First-principles data

[r²SCAN] MoRhPd4 in P2/m: cell volume V (6 atoms) = 88.32 Å³
[MACE-MPA-0 (machine-learned potential)] pyrite-type ZnO2: volume of the unit cell (12 atoms) = 123.2 Å³
[r²SCAN] Sc3PdGa3Ge2 in P-62m: unit-cell volume (Z = 1) = 156.7 Å³
[PET-MAD-S 1.6 (machine-learned potential)] Ti2MoAl3 in Cmmm: cell volume V = 188.6 Å³, number of formula units Z = 2
[HSE06+D3(BJ)] HfPt2Se3Te3 in P3m1: unit-cell volume (Z = 1) = 202.3 Å³, volume per atom = 22.48 Å³
[MACE-MPA-0+D3(BJ) (machine-learned potential)] cubic Na2S: conventional cell volume (Z = 4) = 270.4 Å³
[SOGGA] MgCdS2 in I-42d: unit cell volume = 374.5 Å³, number of atoms in the cell = 16
[GGA-PBEsol] IrPtAg2 in P4/mmm: unit cell volume = 62.02 Å³, number of atoms in the cell = 4
[rSCAN] VMnSi2 in F-43m (remark: doubtful): volume of the unit cell (Z = 4) = 202.5 Å³, volume per atom = 12.66 Å³
[r2SCAN+SOC] Ga4AlBN4Sb2 in Cm: unit cell volume (Z = 2) = 350.6 Å³, volume per atom = 14.61 Å³
[r²SCAN] Sr7Pa4TiF44 in P1: volume of the conventional unit cell (56 atoms) = 907.8 Å³
[LDA] TlBiS2 in P63/mmc: unit-cell volume (Z = 2) = 203.7 Å³
[PET-OMat-S (machine-learned potential)] RhCo2CuAl2 in P-4m2: unit cell volume = 184.9 Å³, number of atoms in the cell = 12
[PET-OMat-S (machine-learned potential)] Ca2Co3P in R-3m: unit cell volume (hexagonal axes, 18 atoms) = 267.5 Å³, volume per atom = 14.86 Å³
[GGA-PBEsol] NaCdAsO4 in I-4: unit cell volume = 232.5 Å³, number of atoms in the cell = 14, volume per atom = 16.61 Å³
[HSE] CdHg3O4 in Pm-3m: unit-cell volume = 111.6 Å³, number of formula units Z = 1
[GGA-PBEsol] PbZn4S4Se in R3m: volume of the unit cell (hexagonal axes, Z = 3) = 666.5 Å³, volume per atom = 22.22 Å³
[GGA-PBEsol] Ti4BN3 in R-3m: unit-cell volume (hexagonal axes, 24 atoms) = 233.3 Å³, volume per atom = 9.719 Å³
[r²SCAN] ScNbGe in I4/mmm: volume of the unit cell = 226.3 Å³, number of atoms in the cell = 12, volume per atom = 18.86 Å³
[MACE-MPA-0 (machine-learned potential)] TaW3Cu2 in Cmmm: unit cell volume = 181.5 Å³, number of atoms in the cell = 12
[rigid-ion Morse (force field)] ZrGeO4 in P-421m: conventional cell volume (Z = 2) = 132.6 Å³
[r²SCAN] CsMgF3 in Pm-3m: volume of the conventional unit cell (Z = 1) = 73.75 Å³
[r²SCAN] Mn5Ge3C in P63/mcm: cell volume (Z = 2) = 224.8 Å³
[r²SCAN] Cs2Hf7O15 in C2/m: volume of the unit cell = 1718 Å³, number of formula units Z = 4